Calculated properties

AlNV<sub>2</sub> (P6<sub>3</sub>/mmc, no. 194) by DFT-r2SCAN -> unit cell volume 93.36 Å³, number of formula units Z 2, volume per atom 11.67 Å³
Hf<sub>2</sub>In<sub>3</sub>Mg<sub>3</sub> (Pmmm, no. 47) by DFT-r2SCAN -> cell volume V 168.4 Å³, number of atoms in the cell 8
Ag<sub>3</sub>Cu<sub>2</sub>Ni<sub>2</sub> (C2/m, no. 12) by MACE-MPA-0 (machine-learned potential) -> unit cell volume (14 atoms) 200.0 Å³
AgAsCl<sub>6</sub>Cs<sub>2</sub> (P4/mmm, no. 123) by DFT-PBEsol -> volume of the unit cell (Z = 1) 274.9 Å³
niobium(IV) telluride (R3m, no. 160) by rVV10 -> conventional cell volume (hexagonal axes) 252.8 Å³, number of atoms in the cell 9
stannic sulfide (Fd-3m, no. 227) by PET-OMat-S (machine-learned potential) -> unit cell volume (48 atoms) 1163 Å³
matlockite-type calcium fluoride bromide by DFT-PBE -> volume of the conventional unit cell 138.1 Å³, number of atoms in the cell 6
GeSeSnTe (Cm, no. 8) by DFT-r2SCAN -> volume of the unit cell 453.8 Å³, number of formula units Z 4
Ba2HfO2S2 (I4/mmm) by DFT-r2SCAN -> unit cell volume 294.0 Å³, number of atoms in the cell 14
Co<sub>4</sub>Ga<sub>11</sub>Mg (P2/m, no. 10) by DFT-r2SCAN -> unit cell volume 246.6 Å³, number of atoms in the cell 16, volume per atom 15.41 Å³
BaGa<sub>2</sub>S<sub>6</sub>Si (P1, no. 1) by r2SCANh -> unit cell volume (Z = 1) 231.7 Å³, volume per atom 23.17 Å³
Tl4V2O7 (P-3m1) by r2SCAN+rVV10 -> cell volume 230.0 Å³, number of atoms in the cell 13, volume per atom 17.69 Å³